r2SCAN+rVV10 gives LaPmBr₅ in P2₁/m an E_f of -2.16 eV atom⁻¹. r2SCAN meta-GGA gives Sr2ZrPt4Ga3 in P-4m2 an absorption cross section per unit volume of a small sphere in water from 400 to 700 nm of 21 μm²/μm³ and an absorption cross section per unit volume of a small sphere in water from 700 to 1350 nm of 6.1 μm²/μm³. r2SCAN meta-GGA gives SrMn₃Al₉ in C2/m an E_f of -0.24 eV atom⁻¹. r2SCAN shifted to the HSE06 gap gives Rb₂ThRe₂N₆ in C2/m an index of refraction at 589 nm almost perpendicular to the ab-plane of 2.17, a refractive index at 589 nm in a direction 5° from the a axis of 2.62 and a real part of the refractive index for E ∥ b at 589 nm of 2.64. r2SCAN with HSE06 band edges predicts that a nitrogen-on-sulfur substitution in Cu₂GaAlSe₂S₂ in C2 (growth conditions giving the lowest defect formation energy) (remark: further charges may be stable) has a formation energy E_f of the defect with charge 0 for a Fermi level at the top of the valence band of 2.38 eV and a formation energy E_f of the defect with charge -1 for a Fermi level at the top of the valence band of 2.85 eV. r2SCAN meta-GGA gives CsCu₂F₄ in I4₁/a an E_f of -1.99 eV atom⁻¹. r2SCAN+rVV10 predicts that a (100) slab of As₂S₅ in Fdd2 (terminated by S (out of AsS), with As (out of AsS) and S beneath, from the bulk band edges) has a surface ionisation energy of 6.08 eV. r2SCAN+rVV10 gives CdTe in Pm3̄n a D_calc of 4.60 g/cm3 and a cohesive energy Ec of 2.28 eV atom⁻¹. In experiments on CdTe (F-43m), the density is 5.85 g/cm³ (300 K) and the cohesive energy is 2.06 eV per atom (heats of formation). r2SCAN+D3(BJ)-ATM+SOC predicts that Zr₃Ti₆CN₂ in C2/m has a volume per atom of 15.2 Å³/atom. r2SCAN meta-GGA gives Pt₂B in Fddd a Vzz at the B nucleus of -0.28 ×10²¹ V/m², a quadrupole asymmetry parameter for boron of 0.45, an absolute value of the nuclear quadrupole coupling constant of boron of 0.272 MHz and a highest NQR transition frequency for B of 0.141 MHz. r2SCAN meta-GGA predicts that Y₂Cu₂O₂TeSe in P4mm has a C11 of 181 GPa, a C12 of 47.1 GPa, a C13 of 56.1 GPa, a C33 of 113 GPa, a C44 of 22.1 GPa and a C66 of 44.0 GPa. r2SCAN meta-GGA gives YGe₃ in Cmmm a total magnetic moment per atom of 0.00 Bohr magnetons per atom. r2SCAN meta-GGA predicts that Ti4Fe3Pt in P4/mmm has an ε″ (interband, 0.5 eV) of 37, an ε″ (interband, 0.75 eV) of 36, an ε″ (interband, 1 eV) of 33, an ε″ (interband, 1.25 eV) of 31, an ε″ (interband, 1.5 eV) of 31 and an ε″ (interband, 2 eV) of 19. r2SCAN meta-GGA predicts that LiP₂ in P2₁/c has a density-of-states mass of conduction electrons of 0.93 m_0, an effective conduction band density of states (300 K) of 2.3e+19 per cm³, an energy separation between the two lowest conduction bands of 0.51 eV, an effective mass of a hole (m*h) of 0.91 m_0, a DOS effective mass m*_DOS (holes) of 1.7 m_0 and a VB effective density of states at 300 K of 5.5e+19 per cm³. PBEsol on HSE06 bands predicts that holes in orthorhombic GeS has an a-axis drift mobility (300 K) of 26 cm²/Vs, a 300 K charge-carrier drift mobility parallel to the b-axis of 11 cm²/Vs and a drift mobility along the c axis at 300 K of 9.5 cm²/Vs. r2SCAN+rVV10 with HSE06 band edges predicts that the P2₁/c La₂SiO₅(100)/Pbca HfO₂(010) heterojunction has a ΔEv (La₂SiO₅ relative to HfO₂) of -0.11 eV and a ΔEc (La₂SiO₅ relative to HfO₂) of 0.12 eV. HSE06 hybrid DFT gives a magnesium-on-sodium substitution in KNa₂O(OH) in I4mm a (+/0) donor level above the valence band of 3.80 eV and a (+/0) donor level below the conduction band of 0.04 eV. r2SCAN meta-GGA predicts that SrAg₆P₂ in P4/mmm has a spectral position of the reflectivity minimum of 650 nm and a dip reflectivity R_dip of 39 %. r2SCAN with HSE06 band edges predicts that an antimony-on-selenium substitution in BiRuSe in P2₁/c has a (0/−) acceptor level above the valence band of 0.01 eV and a (0/−) acceptor level below the conduction band of 0.94 eV. r2SCAN meta-GGA gives Hf₂NiAu₃Al₂ in P3m1 a per-atom electron population of the occupied Al(3p) states of 2.6 and a barycentre of the filled part of the Al 3p band referenced to the Fermi energy of -3.73 eV. r2SCAN meta-GGA gives β-Fe₂O₃ a lowest zone-center optical phonon frequency (negative if imaginary) of 135.3 cm-1. WC predicts that SrMgO₄ in C2 has an E_f of -1.73 eV atom⁻¹. r2SCAN meta-GGA gives CaLaPd₅P₂ in P4/mmm a perceptual lightness L* of 79, a colour parameter a* of 1, a b* coordinate in CIELAB colour space of 4 and a CIE 1976 a,b chroma of 4. r2SCAN meta-GGA gives La₃Mg₇Zn₄ in C2/m a Fermi-level DOS projected onto La 5d orbitals (per eV per La atom) of 1.62, a Fermi-level DOS projected onto La 4f orbitals (per eV per La atom) of 0.11 and a Fermi-level DOS projected onto Zn 3d orbitals (per eV per Zn atom) of 0.007.